Calculated properties

compound, theory, remark, valence band offset ΔE_v (positive if lower in AlGaAs2) [eV], conduction band offset ΔE_c (positive if lower in AlGaAs2) [eV]
"ZnSnAs2 (110)/AlGaAs2 (112) [zincblende (110)] stack, fit 3", r2SCAN+rVV10, not checked against measurements, 0.37, -0.72